| Compound | Space group | Case | Theory | Remark | Result |
|---|---|---|---|---|---|
| Pb5Zr3Ti2O15 | Cmm2 | holes | r2SCAN+SOC | - | Seebeck coefficient at 600 K (doping 1e+18 per cm³) 584 μV/K; Seebeck coefficient at 600 K (doping 1e+19 per cm³) 387 μV/K; Seebeck coefficient at 600 K (doping 1e+20 per cm³) 199 μV/K; Seebeck coefficient at 600 K (doping 1e+21 per cm³) 62 μV/K |
| AlHg2AgSe4 | No. 121 | hole carriers | r2SCAN+SOC | The undoped crystal's own electrons and holes change the coefficient by 10 μV/K or more up to 10¹⁹ per cm³ at 600 K and up to 10²⁰ at 900 K, and the second set's often at heavier doping and lower temperature too. Those values, of which some even have their sign reversed, hang on the gap, and on giving electrons and holes the same relaxation time. r2SCAN usually makes a gap too narrow. HSE06 gives these bands a gap of 0.93 eV | Seebeck coefficient at 600 K (doping 1e+18 per cm³) -10 μV/K; Seebeck coefficient at 600 K (doping 1e+19 per cm³) 499 μV/K; Seebeck coefficient at 600 K (doping 1e+20 per cm³) 330 μV/K; Seebeck coefficient at 600 K (doping 1e+21 per cm³) 154 μV/K |
| TaInBa4O8 | No. 65 | hole carriers | r2SCAN+SOC | - | Seebeck coefficient at 600 K (doping 1e+18 per cm³) 799 μV/K; Seebeck coefficient at 600 K (doping 1e+19 per cm³) 601 μV/K; Seebeck coefficient at 600 K (doping 1e+20 per cm³) 405 μV/K; Seebeck coefficient at 600 K (doping 1e+21 per cm³) 222 μV/K |
| cubic perovskite cesium strontium trifluoride | - | conduction electrons | HSE06+SOC | - | Seebeck coefficient at 600 K (doping 1e+18 per cm³) -485 μV/K; Seebeck coefficient at 600 K (doping 1e+19 per cm³) -290 μV/K; Seebeck coefficient at 600 K (doping 1e+20 per cm³) -118 μV/K |
| NbS2Br2 | P-1 | electrons | r2SCAN+SOC | - | Seebeck coefficient at 600 K (doping 1e+18 per cm³) -677 μV/K; Seebeck coefficient at 600 K (doping 1e+19 per cm³) -479 μV/K; Seebeck coefficient at 600 K (doping 1e+20 per cm³) -282 μV/K; Seebeck coefficient at 600 K (doping 1e+21 per cm³) -99 μV/K |
| TeSe5 | No. 5 | conduction electrons | r2SCAN+SOC | The undoped crystal's own electrons and holes change the coefficient by 10 μV/K or more up to 10¹⁸ per cm³ at 900 K, and the second set's often at heavier doping and lower temperature too. Those values hang on the gap, and on giving electrons and holes the same relaxation time. r2SCAN usually makes a gap too narrow. HSE06 gives these bands a gap of 1.30 eV | Seebeck coefficient at 600 K (doping 1e+18 per cm³) -469 μV/K; Seebeck coefficient at 600 K (doping 1e+19 per cm³) -280 μV/K; Seebeck coefficient at 600 K (doping 1e+20 per cm³) -143 μV/K; Seebeck coefficient at 600 K (doping 1e+21 per cm³) -92 μV/K |
| Al3KCs2F12 | No. 166 | hole carriers | HSE06+SOC | The holes are so heavy that they may hop rather than move in bands, which the calculation assumes | Seebeck coefficient at 600 K (doping 1e+18 per cm³) 901 μV/K; Seebeck coefficient at 600 K (doping 1e+19 per cm³) 702 μV/K; Seebeck coefficient at 600 K (doping 1e+20 per cm³) 504 μV/K; Seebeck coefficient at 600 K (doping 1e+21 per cm³) 304 μV/K |
| Rb3VO8C | No. 8 | conduction electrons | r2SCAN+SOC | The electrons are so heavy that they may hop rather than move in bands, which the calculation assumes | Seebeck coefficient at 600 K (doping 1e+18 per cm³) -765 μV/K; Seebeck coefficient at 600 K (doping 1e+19 per cm³) -567 μV/K; Seebeck coefficient at 600 K (doping 1e+20 per cm³) -368 μV/K; Seebeck coefficient at 600 K (doping 1e+21 per cm³) -164 μV/K |
| CaZnSi | P63/mmc | holes | r2SCAN+SOC | The undoped crystal's own electrons and holes change the coefficient by 10 μV/K or more up to 10²⁰ per cm³ at 300 K, up to 10²⁰ at 600 K and up to 10²⁰ at 900 K, and the second set's often at heavier doping and lower temperature too. Those values, of which some even have their sign reversed, hang on the overlap, and on giving electrons and holes the same relaxation time. r2SCAN can close a real gap. HSE06 gives these bands no gap | Seebeck coefficient at 600 K (doping 1e+18 per cm³) -26 μV/K; Seebeck coefficient at 600 K (doping 1e+19 per cm³) -25 μV/K; Seebeck coefficient at 600 K (doping 1e+20 per cm³) -17 μV/K; Seebeck coefficient at 600 K (doping 1e+21 per cm³) 28 μV/K |
| ordered Cd0.25Zn0.75S | No. 215 | conduction electrons | HSE06+SOC | - | Seebeck coefficient at 600 K (doping 1e+18 per cm³) -375 μV/K; Seebeck coefficient at 600 K (doping 1e+19 per cm³) -188 μV/K; Seebeck coefficient at 600 K (doping 1e+20 per cm³) -59 μV/K |
| Sr2Sc2B4O11 | No. 2 | conduction electrons | HSE06+SOC | The electrons are so heavy that they may hop rather than move in bands, which the calculation assumes | Seebeck coefficient at 600 K (doping 1e+18 per cm³) -799 μV/K; Seebeck coefficient at 600 K (doping 1e+19 per cm³) -600 μV/K; Seebeck coefficient at 600 K (doping 1e+20 per cm³) -402 μV/K; Seebeck coefficient at 600 K (doping 1e+21 per cm³) -207 μV/K |
| C5H12CuIN2S | No. 2 | hole carriers | HSE06+SOC | - | Seebeck coefficient at 600 K (doping 1e+18 per cm³) 752 μV/K; Seebeck coefficient at 600 K (doping 1e+19 per cm³) 553 μV/K; Seebeck coefficient at 600 K (doping 1e+20 per cm³) 356 μV/K; Seebeck coefficient at 600 K (doping 1e+21 per cm³) 162 μV/K |
| AgAlGeSe4 | I-4 | electrons | r2SCAN+SOC | - | Seebeck coefficient at 600 K (doping 1e+18 per cm³) -561 μV/K; Seebeck coefficient at 600 K (doping 1e+19 per cm³) -365 μV/K; Seebeck coefficient at 600 K (doping 1e+20 per cm³) -189 μV/K; Seebeck coefficient at 600 K (doping 1e+21 per cm³) -87 μV/K |
| Zn2Cu2Ca3As4 | No. 164 | hole carriers | r2SCAN+SOC | The undoped crystal's own electrons and holes change the coefficient by 10 μV/K or more up to 10¹⁸ per cm³ at 300 K, up to 10¹⁹ at 600 K and up to 10²⁰ at 900 K, and the second set's often at heavier doping and lower temperature too. Those values hang on the gap, and on giving electrons and holes the same relaxation time. r2SCAN usually makes a gap too narrow. HSE06 gives these bands a gap of 0.61 eV | Seebeck coefficient at 600 K (doping 1e+18 per cm³) 40 μV/K; Seebeck coefficient at 600 K (doping 1e+19 per cm³) 184 μV/K; Seebeck coefficient at 600 K (doping 1e+20 per cm³) 116 μV/K |
| La6Ge3S14 | P3 | holes | r2SCAN+SOC | - | Seebeck coefficient at 600 K (doping 1e+18 per cm³) 655 μV/K; Seebeck coefficient at 600 K (doping 1e+19 per cm³) 456 μV/K; Seebeck coefficient at 600 K (doping 1e+20 per cm³) 256 μV/K; Seebeck coefficient at 600 K (doping 1e+21 per cm³) 39 μV/K |
| ordered In0.5Al0.5Se | No. 15 | conduction electrons | r2SCAN+SOC | The undoped crystal's own electrons and holes change the coefficient by 10 μV/K or more up to 10¹⁸ per cm³ at 600 K and up to 10¹⁹ at 900 K, and the second set's often at heavier doping and lower temperature too. Those values hang on the gap, and on giving electrons and holes the same relaxation time. r2SCAN usually makes a gap too narrow. HSE06 gives these bands a gap of 0.56 eV | Seebeck coefficient at 600 K (doping 1e+18 per cm³) -280 μV/K; Seebeck coefficient at 600 K (doping 1e+19 per cm³) -238 μV/K; Seebeck coefficient at 600 K (doping 1e+20 per cm³) -94 μV/K |
| HgAg2SiTe2Se2 | No. 5 | conduction electrons | HSE06+SOC | - | Seebeck coefficient at 600 K (doping 1e+18 per cm³) -351 μV/K; Seebeck coefficient at 600 K (doping 1e+19 per cm³) -179 μV/K; Seebeck coefficient at 600 K (doping 1e+20 per cm³) -109 μV/K |
| ZrZnBa2S5 | No. 36 | hole carriers | r2SCAN+SOC | The undoped crystal's own electrons and holes change the coefficient by 10 μV/K or more up to 10¹⁸ per cm³ at 900 K, and the second set's often at heavier doping and lower temperature too. Those values hang on the gap, and on giving electrons and holes the same relaxation time. r2SCAN usually makes a gap too narrow. HSE06 gives these bands a gap of 1.78 eV | Seebeck coefficient at 600 K (doping 1e+18 per cm³) 677 μV/K; Seebeck coefficient at 600 K (doping 1e+19 per cm³) 479 μV/K; Seebeck coefficient at 600 K (doping 1e+20 per cm³) 286 μV/K; Seebeck coefficient at 600 K (doping 1e+21 per cm³) 120 μV/K |
| ordered Cu2Cd0.5Zn0.5SnS4 | No. 111 | conduction electrons | HSE06+SOC | - | Seebeck coefficient at 600 K (doping 1e+18 per cm³) -358 μV/K; Seebeck coefficient at 600 K (doping 1e+19 per cm³) -175 μV/K; Seebeck coefficient at 600 K (doping 1e+20 per cm³) -63 μV/K |
| Ba2CaP2O8 | No. 12 | hole carriers | r2SCAN+SOC | The holes are so heavy that they may hop rather than move in bands, which the calculation assumes | Seebeck coefficient at 600 K (doping 1e+18 per cm³) 806 μV/K; Seebeck coefficient at 600 K (doping 1e+19 per cm³) 608 μV/K; Seebeck coefficient at 600 K (doping 1e+20 per cm³) 409 μV/K; Seebeck coefficient at 600 K (doping 1e+21 per cm³) 212 μV/K |
| orthorhombic silicon diarsenide | - | hole carriers | r2SCAN+SOC | The undoped crystal's own electrons and holes change the coefficient by 10 μV/K or more up to 10¹⁸ per cm³ at 900 K, and the second set's often at heavier doping and lower temperature too. Those values hang on the gap, and on giving electrons and holes the same relaxation time. r2SCAN usually makes a gap too narrow. HSE06 gives these bands a gap of 1.50 eV | Seebeck coefficient at 600 K (doping 1e+18 per cm³) 551 μV/K; Seebeck coefficient at 600 K (doping 1e+19 per cm³) 356 μV/K; Seebeck coefficient at 600 K (doping 1e+20 per cm³) 184 μV/K; Seebeck coefficient at 600 K (doping 1e+21 per cm³) 61 μV/K |
| IrSbSe4 | No. 12 | conduction electrons | r2SCAN+SOC | The undoped crystal's own electrons and holes change the coefficient by 10 μV/K or more up to 10¹⁸ per cm³ at 600 K and up to 10¹⁹ at 900 K, and the second set's often at heavier doping and lower temperature too. Those values, of which some even have their sign reversed, hang on the gap, and on giving electrons and holes the same relaxation time. r2SCAN usually makes a gap too narrow. HSE06 gives these bands a gap of 0.95 eV | Seebeck coefficient at 600 K (doping 1e+18 per cm³) -506 μV/K; Seebeck coefficient at 600 K (doping 1e+19 per cm³) -507 μV/K; Seebeck coefficient at 600 K (doping 1e+20 per cm³) -316 μV/K; Seebeck coefficient at 600 K (doping 1e+21 per cm³) -143 μV/K |
| ThGeS | I4/mmm | electrons | HSE06+SOC | - | Seebeck coefficient at 600 K (doping 1e+18 per cm³) 55 μV/K; Seebeck coefficient at 600 K (doping 1e+19 per cm³) 55 μV/K; Seebeck coefficient at 600 K (doping 1e+20 per cm³) 59 μV/K; Seebeck coefficient at 600 K (doping 1e+21 per cm³) 37 μV/K |
| CdCu2SiTeS3 | No. 8 | hole carriers | r2SCAN+SOC | The undoped crystal's own electrons and holes change the coefficient by 10 μV/K or more up to 10¹⁸ per cm³ at 900 K, and the second set's often at heavier doping and lower temperature too. Those values hang on the gap, and on giving electrons and holes the same relaxation time. r2SCAN usually makes a gap too narrow. HSE06 gives these bands a gap of 1.70 eV | Seebeck coefficient at 600 K (doping 1e+18 per cm³) 706 μV/K; Seebeck coefficient at 600 K (doping 1e+19 per cm³) 508 μV/K; Seebeck coefficient at 600 K (doping 1e+20 per cm³) 312 μV/K; Seebeck coefficient at 600 K (doping 1e+21 per cm³) 136 μV/K |
| C4H7ClN2Na2O4S | No. 74 | hole carriers | r2SCAN+SOC | - | Seebeck coefficient at 600 K (doping 1e+18 per cm³) 708 μV/K; Seebeck coefficient at 600 K (doping 1e+19 per cm³) 510 μV/K; Seebeck coefficient at 600 K (doping 1e+20 per cm³) 311 μV/K; Seebeck coefficient at 600 K (doping 1e+21 per cm³) 109 μV/K |
| ordered Ba0.25Sr0.75ZrO3 | No. 6 | conduction electrons | r2SCAN+SOC | - | Seebeck coefficient at 600 K (doping 1e+18 per cm³) -638 μV/K; Seebeck coefficient at 600 K (doping 1e+19 per cm³) -441 μV/K; Seebeck coefficient at 600 K (doping 1e+20 per cm³) -257 μV/K; Seebeck coefficient at 600 K (doping 1e+21 per cm³) -112 μV/K |
| Ag2B2SeS3 | C2 | electrons | r2SCAN+SOC | - | Seebeck coefficient at 600 K (doping 1e+18 per cm³) -467 μV/K; Seebeck coefficient at 600 K (doping 1e+19 per cm³) -273 μV/K; Seebeck coefficient at 600 K (doping 1e+20 per cm³) -119 μV/K; Seebeck coefficient at 600 K (doping 1e+21 per cm³) -72 μV/K |
| Ag2SiSe3 | No. 36 | hole carriers | HSE06+SOC | - | Seebeck coefficient at 600 K (doping 1e+18 per cm³) 586 μV/K; Seebeck coefficient at 600 K (doping 1e+19 per cm³) 389 μV/K; Seebeck coefficient at 600 K (doping 1e+20 per cm³) 199 μV/K; Seebeck coefficient at 600 K (doping 1e+21 per cm³) 78 μV/K |
| In2S3 | Imm2 | holes | HSE06+SOC | - | Seebeck coefficient at 600 K (doping 1e+18 per cm³) 672 μV/K; Seebeck coefficient at 600 K (doping 1e+19 per cm³) 474 μV/K; Seebeck coefficient at 600 K (doping 1e+20 per cm³) 276 μV/K; Seebeck coefficient at 600 K (doping 1e+21 per cm³) 94 μV/K |
| HgP2 | Pna21 | holes | HSE06+SOC | - | Seebeck coefficient at 600 K (doping 1e+18 per cm³) 655 μV/K; Seebeck coefficient at 600 K (doping 1e+19 per cm³) 458 μV/K; Seebeck coefficient at 600 K (doping 1e+20 per cm³) 270 μV/K; Seebeck coefficient at 600 K (doping 1e+21 per cm³) 124 μV/K |
| Pd4TiZr2As4 | No. 6 | hole carriers | r2SCAN+SOC | The undoped crystal's own electrons and holes change the coefficient by 10 μV/K or more up to 10²⁰ per cm³ at 300 K, up to 10²¹ at 600 K and up to 10²¹ at 900 K, and the second set's often at heavier doping and lower temperature too. Those values, of which some even have their sign reversed, hang on the overlap, and on giving electrons and holes the same relaxation time. r2SCAN can close a real gap. HSE06 gives these bands no gap | Seebeck coefficient at 600 K (doping 1e+18 per cm³) 1 μV/K; Seebeck coefficient at 600 K (doping 1e+19 per cm³) 2 μV/K; Seebeck coefficient at 600 K (doping 1e+20 per cm³) 5 μV/K; Seebeck coefficient at 600 K (doping 1e+21 per cm³) 30 μV/K |
| beta-tellurium(IV) oxide | - | conduction electrons | HSE06+SOC | - | Seebeck coefficient at 600 K (doping 1e+18 per cm³) -638 μV/K; Seebeck coefficient at 600 K (doping 1e+19 per cm³) -441 μV/K; Seebeck coefficient at 600 K (doping 1e+20 per cm³) -251 μV/K; Seebeck coefficient at 600 K (doping 1e+21 per cm³) -94 μV/K |